Computed values

## ordered Ga₀.₇₅Al₀.₂₅N (space group Cm)
DFT-r2SCAN results
hole Fröhlich polaron binding energy: 144 meV
electron polaron binding energy (Fröhlich model): 49 meV

## hexagonal Ca₅P₃O₁₂F (112̄0) deposited on TiO₂ (110) (P4₂/mnm), coincidence cell 2
r2SCAN+rVV10 with HSE06 band edges results
ΔE_v (film relative to the substrate): -0.396 eV
ΔE_c (film relative to the substrate): 3.77 eV

## HfTiZn₂In (space group Amm2)
DFT-r2SCAN results
ε_1 at 633 nm: 0.92
imaginary permittivity ε″ at 633 nm: 21

## Y₂MgPd₃Al₄ (space group P4̄m2)
DFT-r2SCAN results
E_f: -0.74 eV per atom

## CaCrO4 (space group I41/amd), Mn on Ca's site
r2SCAN with HSE06 band edges results
(+2/+1) defect level above the top of the valence band: 0.29 eV
(+2/+1) defect level below the bottom of the conduction band: 3.41 eV
(+1/0) defect level above the top of the valence band: 1.84 eV
(+1/0) defect level below the bottom of the conduction band: 1.86 eV

## BeK₂F₄ (space group I4̄2m)
DFT-HSE06 results
calculated direct gap E_g,dir: 8.779 eV
median energy of optical transitions: 20.80 eV

## C₁₄H₁₈Cl₂N₆O₆ (space group P1̄)
DFT-HSE06 results
calculated direct gap E_g^dir: 4.41 eV
calculated E_g (with SOC): 4.38 eV

## KGa(SeO3)2 (space group Pnma), at 600 K
DFT-r2SCAN results
median v_g (heat carriers, lowest-κ direction): 1.6 km s⁻¹
median phonon lifetime (heat-carrying modes, minimum-κ direction): 3.7 ps

## (211)-oriented Nb₃Re₂C surface (space group P4₁32)
DFT-r2SCAN results
surface energy: 2.68 J/m^2

## In₂SiTe (space group I4̄2d)
r2SCAN+rVV10 shifted to the HSE06 gap results
refractive index n (λ → ∞): 3.36
optical dielectric constant: 11.3
refractive index at 589 nm: 4.45
long-wavelength Δn: 0.010
refractive-index anisotropy at 589 nm: 0.098
optical absorption edge at 1 μm⁻¹ (direct transitions only): 1.19 eV

## Al₂VO₄ (space group I4̄2d)
r2SCAN+U results
total magnetic moment per atom: 0.00 μB per atom

## BaCu2Sb2 (space group P4/nmm), neutral Sb vacancy (4-fold site), 30-atom cell, from the pure elements
optB88-vdW results
remark: doubtful: it includes the strain energy of another functional's geometry
formation energy: 0.50 eV

## tetragonal CoGa₃ (111) on top of cubic BN (111)B
r2SCAN+rVV10 results
remark: this method failed a lab check: work of separation
interfacial work of separation: 2.37 J/m^2

## MgSnGeO5 (space group C2/c)
DFT-r2SCAN results
E(VB) − E(VB−1): 0.18 eV

## CaGe₂S₂ (space group P3̄m1)
r2SCAN+rVV10 results
total magnetic moment per atom: 0.00 μB per atom

## Ta3B4 (space group Immm)
PBEsol + SOC results
SC gap: 0.029 meV
London magnetic penetration depth: 40 nm
SC coherence length (ξ): 3800 nm
phonon-enhanced Sommerfeld coefficient: 5.8 mJ/(K² mol of formula units)
density of states at the Fermi level for both spins: 0.26 per eV per atom
Drude plasma frequency: 5.7 eV

## TaRh₂Au (space group P4/mmm)
DFT-r2SCAN results
volume per atom: 15.3 A^3/atom

## C9H16N2O7S (space group P21)
r2SCAN+rVV10 results
calculated energy band gap: 3.94 eV

## MoSi₂N₄ monolayer supported on Al (110)
r2SCAN+rVV10 results
unrelaxed interfacial cleavage energy: 0.278 J/m^2
interfacial separation d_int: 3.46 angstrom
contact work function: 4.04 eV
change in vacuum level upon adsorption of the 2D material: -0.316 eV

## amorphous Zr75Mo25
DFT-r2SCAN results
remark: a learned potential made the glass; this method failed its lab check
total thermal conductivity κ at 300 K: 6.04 W m-1 K-1
thermal conductivity due to electrons at 300 K: 5.41 W m-1 K-1
lattice thermal conductivity at 300 K: 0.63 W m-1 K-1

## cubic LaMg₂ (100) on top of cubic InP (110)
r2SCAN+rVV10 results
remark: this method failed a lab check: work of separation
interfacial work of separation: 2.38 J/m^2

## C₁₂H₂₂Cl₂MgN₁₀O₆ (space group P1̄)
r2SCAN+rVV10 results
conduction-band density-of-states effective mass: 7.8 mₑ
effective conduction band density of states (300 K): 5.5e+20 cm⁻³
energy separation to the next conduction band: 0.04 eV
m_h: 4.2 mₑ
hole DOS effective mass: 6.7 mₑ
N_V (300 K): 4.4e+20 cm⁻³

## Ag₂MnGeS₄ (space group I4̄2m)
DFT-r2SCAN results
germanium electric field gradient (V_zz): 0.63 ×10²¹ V/m²
Ge-site field-gradient asymmetry parameter: 0.10
Ge quadrupolar coupling magnitude: 2.98 MHz
position of the highest-frequency peak in the germanium NQR spectrum: 0.496 MHz
sulfur electric field gradient (V_zz): 13.7 ×10²¹ V/m²
S-site field-gradient asymmetry parameter: 0.24

## LaIrO₄ (space group P2₁/c)
DFT-r2SCAN results
N(E_F) including spin-orbit coupling: 0.34 per eV per atom
atomization energy per atom with SOC: 5.68 eV per atom